DFT results

When TiCoIrAl [P4mm, #99] is calculated with GGA-PBE, the unit-cell volume (Z = 1) is 54.17 Å³.

When ilmenite CdTiO3 [R-3] is calculated with GGA-PBEsol, the unit cell volume (hexagonal axes, Z = 6) is 353.3 Å³ and the volume per atom is 11.78 Å³.

When Au2PbSnO4 [P-3m1, #164] is calculated with GGA-PBE, the unit-cell volume is 141.5 Å³ and the number of atoms in the cell is 8.

We ran GGA-PBEsol on AlInNSb [Pmm2, #25] and found that its cell volume (Z = 1) is 81.67 Å³.

When SmVSb3 [Pbcm, #57] is calculated with GGA-PBE, the conventional cell volume is 494.8 Å³, the number of formula units Z is 4 and the volume per atom is 24.74 Å³.

We ran r²SCAN on ordered HgS0.2Te0.8 [Imm2, #44] and found that its unit-cell volume (20 atoms) is 667.9 Å³.

When Ge4Te3Se [R3m, #160] is calculated with HSEsol, the cell volume V (hexagonal axes) is 614.6 Å³ and the number of formula units Z is 3.

We ran r²SCAN on Ti3Mo3Al2 [Pmm2, #25] and found that its cell volume V (Z = 1) is 125.4 Å³ and its volume per atom is 15.67 Å³.